alpha-Li3N / PBE / cell volume 44.21 Å³ / number of atoms in the cell 4